CsKSiSe2S (C2/m) / r2SCAN+rVV10 shifted to the HSE06 gap / direct absorption onset at α = 1 μm⁻¹: 3.82 eV / theoretical absorption onset relative to the band gap: 0.39 eV / direct absorption onset at α = 10 μm⁻¹: 4.33 eV / optical absorption coefficient for vertical transitions at a wavelength of 589 nm: 0.00 per μm / photovoltaic efficiency limit of a 0.5 μm film from direct optical transitions: 0.3 %